Zr3Gd4O12 (No. 2); DFT (r2SCAN); average on-site force constant of Gd: 234 N/m; average on-site force constant of Zr: 337 N/m; average on-site force constant of O: 179 N/m
β-Sr2SiO4 (P21/c), Cl on O's site, site 4e at 0.29 0.0 0.57, in the growth that favours it most; r2SCAN with HSE06 band edges; defect formation energy E^f for a mid-gap Fermi level: 1.91 eV
Mn2CaSr3O5S2 (No. 119), at a temperature of 300 K; DFT (r2SCAN); cutoff frequency for 50% of the phonon heat transport in 100 nm grains: 95 cm-1; cutoff frequency for 90% of the phonon heat transport in 100 nm grains: 302 cm-1
fcc Cu(111)/cubic PbS(100) stack; r2SCAN+rVV10 with HSE06 band edges (remark: this method failed a lab check: a barrier's change between two metals on one substrate); Schottky barrier to the valence band: 0.588 eV
Ga2FeZr3Hf3 (No. 189); DFT (r2SCAN); 4s orbital population per Ga atom (occupied states): 1.1; occupied Ga 4s band center relative to the Fermi level: -6.51 eV; 4p orbital population per Ga atom (occupied states): 2.5; occupied Ga 4p band center relative to the Fermi level: -2.27 eV
Cs3Pb2C3O9I (No. 12); DFT (r2SCAN); electron DOS effective mass: 2.6 mₑ; conduction band effective density of states Nc at 300 K: 1.1e+20 cm⁻³; energy separation between the two lowest conduction bands: 0.25 eV; mh*: 2.6 mₑ; valence-band density-of-states effective mass: 3.4 mₑ; effective density of states at the valence band edge at 300 K: 1.5e+20 cm⁻³
Lu2ZnS4 (Pnma); DFT (r2SCAN); compression modulus: 74 GPa
RhLaMgSi2 (No. 119); DFT-PBEsol (remark: doubtful); direction-averaged Drude plasma frequency: 3.336 eV; bare in-plane plasma frequency ωp,ab: 3.272 eV
C5H10N2O (No. 9); r2SCAN+rVV10; bulk/shear modulus ratio: 2.72; speed of sound (longitudinal): 3.77 km s⁻¹; S-wave velocity VS: 1.87 km s⁻¹; average sound velocity: 2.10 km s⁻¹; ΘD: 306 K; κ_min: 1.0 W/mK
Ti2Al0.5In0.5C (No. 194), random solid solution; DFT (r2SCAN); enthalpy of mixing: 4.7 meV/atom; alloy interaction parameter: 0.075 eV per shared site; ρ: 5.14 g/cm3; relative volume of mixing ΔV_mix/V_Vegard: 0.0 %
CmHBr2 (No. 194); r2SCAN+rVV10; heat of formation: -1.66 eV/atom
Al5Sc4Ca (No. 123); DFT (r2SCAN); color coordinate L*: 81; a*: -1; CIELAB yellow-blue coordinate b*: 2; chroma (C*ab): 2
Mn3Y2P4 (No. 166); r2SCAN+rVV10; magnetization M: 0.00 μB/atom
RhLa2Ge2 (No. 12); DFT (r2SCAN); color coordinate L*: 73; a*: 3; CIELAB yellow-blue coordinate b*: 2; chroma (C*ab): 3
Pd2Ni2TiZrHfAs4 (No. 6); DFT (r2SCAN); 5d orbital population per Hf atom (occupied states): 3.1; occupied Hf 5d band center relative to the Fermi level: -3.31 eV; 4d orbital population per Zr atom (occupied states): 3.1; occupied Zr 4d band center relative to the Fermi level: -3.10 eV; 3d orbital population per Ti atom (occupied states): 2.9; occupied Ti 3d band center relative to the Fermi level: -2.27 eV
SbF3 (R-3); r2SCAN+rVV10; ΔE(VB1–VB2): 1.67 eV
Cd5SeS4 (No. 160); r2SCAN+rVV10 and r2SCAN; electron polaron coupling constant α: 0.486; electron polaron binding energy Ep: 17 meV; electron polaron effective mass: 0.15 mₑ; Frohlich coupling strength for holes: 1.39; binding energy E_pol of a hole polaron: 49 meV
ZnCu2Y6 (No. 71); DFT (r2SCAN); Curie temperature TC: 5.0 K; molecular-field ordering temperature: 6.4 K; paramagnetic Curie temperature θp: 5.5 K; energy span of the magnon dispersion: 112 meV
NaTmS2O8 (No. 11); DFT (r2SCAN); electron polaron coupling constant α: 7.87; Frohlich coupling strength for holes: 11.7; averaged LO-phonon energy ELO: 50 meV
CdBiO2Cl (No. 11), at a temperature of 300 K; r2SCAN+rVV10; median group speed of heat-carrying modes in the direction of best heat conduction: 1.7 km s⁻¹; median phonon lifetime (heat-carrying modes, κ_max direction): 6.2 ps
Mn2CoO5 (No. 9); r2SCAN+U; mean atomic volume: 9.7 Å³/atom
wurtzite BeS; DFT (r2SCAN) (remark: signs depend on the cell's orientation); purely electronic Pockels coefficient r33: -0.61 pm/V; purely electronic Pockels coefficient r13: 0.19 pm/V; purely electronic Pockels coefficient r51: 0.18 pm/V
shortite Na2Ca2C3O9, p-type conduction; HSE06+SOC; Seebeck coefficient S at T = 600 K and doping concentration 1e+18 cm⁻³: 731 μV K⁻¹; Seebeck coefficient S at T = 600 K and doping concentration 1e+19 cm⁻³: 532 μV K⁻¹; Seebeck coefficient S at T = 600 K and doping concentration 1e+20 cm⁻³: 335 μV K⁻¹; Seebeck coefficient S at T = 600 K and doping concentration 1e+21 cm⁻³: 148 μV K⁻¹
Ga2ZnAgLa (No. 22); DFT (r2SCAN); lattice constant a: 6.171 Å; b: 6.190 Å; c lattice constant: 10.64 Å; ρ: 7.383 g/cm3; ⟨dNN⟩: 2.701 Å; average nearest-neighbor distance around Zn (CN = 4): 2.604 Å